We ran r²SCAN+rVV10 on orthorhombic BiCuTiO4 (bismuth copper titanium oxide) (space group Pca2_1) and found that its magnetic moment is 0.00 μB per formula unit.
When rhombohedral Zn3TlFeO6 (zinc thallium iron oxide) (space group R3m) is calculated with EV93 (remark: another spin order may be lower), the magnetic moment is 3.01 μB per formula unit.
When cubic Fe-Pd-Al compound FePdAl2 (space group Fm-3m) is calculated with r²SCAN+rVV10, the magnetic moment is 0.00 μB per formula unit.
When trigonal Hg3Bi2P4 (mercury bismuth phosphide) (space group P31m) is calculated with r²SCAN+rVV10, the magnetic moment is 0.00 μB per formula unit.
We ran r²SCAN+rVV10 on orthorhombic Ba-Ca-Zn compound BaCaZn (space group Cmcm) and found that its magnetic moment is 0.00 μB per formula unit.
When orthorhombic Fe-Co-Ni compound FeCoNi4 (space group Pmmm) is calculated with SCAN+rVV10, the magnetic moment is 7.32 μB per formula unit.
When trigonal CoAs2O6 (space group P-31m) is calculated with hybrid DFT (HSE06), the magnetic moment is 0.00 μB per formula unit.
We ran r²SCAN+rVV10 on Na2(OH)2·3H2O (space group Cmm2) and found that its magnetic moment is 0.00 μB per formula unit.